{"formula": "Pd₂CuSi₄", "sg": "R3̄m", "xc": "r2SCAN", "enthalpy of formation [eV per atom]": -0.14}